Computed values

At the r2SCAN level, Be₂STe (I4̄2d, #122) (+2.4% biaxial strain in the (001) plane) shows a frequency of the lowest Γ-point optical mode (negative values denote imaginary frequencies) of 126.5 1/cm, a mean high-frequency relative permittivity of 6.122, a direction-averaged n(0) of 2.474 and a birefringence (ne − no) of -0.029.

At the PBEsol level, SrAg₂GaZn (Imm2, #44) shows a frequency of the lowest Γ-point optical mode (negative values denote imaginary frequencies) of 29.52 1/cm.

According to PET-OMat-S (machine-learned potential), Cd₄SSe₃ (R3m, #160) (-1% biaxial strain in the (0001) plane) has a frequency of the lowest Γ-point optical mode (negative values denote imaginary frequencies) of 28.06 1/cm.

At the HISS level, Pb₂CoZnO₂Se₂ (P3m1, #156) (remark: not the ground state) shows a frequency of the lowest Γ-point optical mode (negative values denote imaginary frequencies) of 31.74 1/cm.

According to r2SCAN, NiAuBi₃ (P2₁/m, #11) (+6.75% shear strain between [010] and [001]) has a frequency of the lowest Γ-point optical mode (negative values denote imaginary frequencies) of 25.56 1/cm.

According to r2SCAN, Sr₂Ni₂GaGe (P4mm, #99) has a frequency of the lowest Γ-point optical mode (negative values denote imaginary frequencies) of 37.88 1/cm.

At the r2SCAN level, CN (Pnnm, #58) (-4.5% biaxial strain in the (010) plane, other dimensions held) shows a frequency of the lowest Γ-point optical mode (negative values denote imaginary frequencies) of 385.6 1/cm.

At the r2SCAN level, Nb₈Al (Fmmm, #69) shows a frequency of the lowest Γ-point optical mode (negative values denote imaginary frequencies) of 99.21 1/cm.